Computed values

r²SCAN+rVV10 run on CaPbCdO2ICl in Cm finished: ΔE_f = -1.84 eV/atom
r2SCAN run on Ta8Ir in I4/mmm finished: volume per atom = 17.5 Å3/atom
N12 run on AlPS2Se2 in C2 finished: mean clamped-ion dielectric constant = 5.505, static refractive index n(0) averaged over directions = 2.346
r2SCAN run on GeNb2O6 in R3m finished: m_e* (DOS) = 12 m_e, effective density of states for electrons at room temperature = 1e+21 cm^-3, energy difference between the first and second conduction bands = 0.42 eV, effective mass of holes = 7.3 m_e, valence-band density-of-states effective mass = 16 m_e, N_V (300 K) = 1.6e+21 cm^-3
GLLB-SC run on SrCa2Sb2 in P-3m1 finished: electron effective mass = 0.62 m_e
r2SCAN run on La2Sc2Ge2N in I4/mmm finished: stiffness matrix element C11 = 181 GPa, stiffness matrix element C12 = 59.8 GPa, stiffness matrix element C13 = 34.5 GPa, stiffness matrix element C33 = 145 GPa, stiffness matrix element C44 = 42.1 GPa, stiffness matrix element C66 = 92.7 GPa
HSE06 run on CaTi2O4 in Cmcm, V substituting for Ti, 1 in 12 (remark: doubtful: the cells may be in different spin or electronic states, so their differences needn't come from the stated change) finished: DOS near E_F (about ±0.4 eV) = 0.011 states/eV per atom
r²SCAN and r²SCAN+rVV10 run on Rb2TeSe2 in Cmc21 finished: max. polar LO freq. = 218 cm-1
r²SCAN+rVV10 run on monolayer MoS2 on TiS2 finished: ideal work of separation (unrelaxed) = 0.282 J/m^2, interfacial separation d_int = 3.30 Å, WF of the contact = 5.98 eV, vacuum-level shift ΔE_vac upon sheet adsorption = -0.158 eV
PET-OMat-S+D3(BJ) (machine-learned potential) run on Sb3InSe2S2Te2 in Cm finished: wavenumber of the lowest-lying optical phonon at the Brillouin zone centre (negative if imaginary) = 36.20 cm-1
r2SCAN run on Ca4Mg3In in R-3m finished: interband part of Im ε(ω) at a photon energy of 0.5 eV = 49, interband part of Im ε(ω) at a photon energy of 0.75 eV = 15, interband part of Im ε(ω) at a photon energy of 1 eV = 8.3, interband part of Im ε(ω) at a photon energy of 1.25 eV = 7.7, interband part of Im ε(ω) at a photon energy of 1.5 eV = 14, interband part of Im ε(ω) at a photon energy of 2 eV = 14
r2SCAN run on Gd3Zn11 in Immm, (011) surface, ending in half a plane of Zn over Zn and Zn finished: site-projected magnetic moment of the outermost Gd atoms = 7.23 μ_B